Compound  Symmetry  Method  Energy of formation [eV per atom]
CsRhMo2O8  C2/m  r²SCAN  -1.93
Ba2Cd2O2SeS  P3m1, #156  r²SCAN+rVV10  -1.90